LiSnNO (#160) was studied in SCAN+rVV10, where its calculated lowest direct band-gap energy E_dir equals 1.278 eV.
Rb2RhSe2 (Immm) was studied in r2SCAN+rVV10, where its energy above hull (E_hull) equals 52 meV/atom, its atomization energy per atom equals 3.48 eV/atom and its theoretical density equals 4.99 g/cm^3.
Within DFT-PBEsol, ilmenite-type CuVO₃ (#148) is found to have a median energy of optical excitations of 1.468 eV.
Mn₂GeSe₄ olivine (evaluated at temperature T = 600 K) was studied in DFT-r2SCAN, where its frequency at 50% cumulative lattice thermal conductivity equals 37 cm^-1 and its frequency at 90% cumulative lattice thermal conductivity equals 85 cm^-1.
Within r2SCAN+rVV10, SiP₂S₆ (#146) is found to have a V_zz(Si) of -0.25 ×10²¹ V/m² and a Si quadrupolar asymmetry parameter η_Q of 0.00.
Ba2Sr2Ti2Te3Se5 (P1) was studied in DFT-PBEsol, where its static dielectric constant ε_0 equals 13.7.
Within r2SCAN shifted to the HSE06 gap, Ge₇Si₉ (#1) is found to have a refractive index in the long-wavelength limit of 3.50, a high-frequency relative permittivity of 12.2, an optical constant n at 589 nm of 4.10, a birefringence in the long-wavelength limit of 0.005, a birefringence at 589 nm of 0.013 and an absorption threshold for vertical transitions at α = 1 μm⁻¹ of 2.27 eV.
TlInHfBr6 (P-31c) was studied in r2SCAN+rVV10, where its V_zz(Tl) equals 4.47 ×10²¹ V/m², its Tl quadrupolar asymmetry parameter η_Q equals 0.00, its V_zz(In) equals 2.28 ×10²¹ V/m², its In quadrupolar asymmetry parameter η_Q equals 0.00, its absolute value of eQV_zz/h at the indium nucleus equals 42.5 MHz and its position of the highest-frequency peak in the indium NQR spectrum equals 7.09 MHz.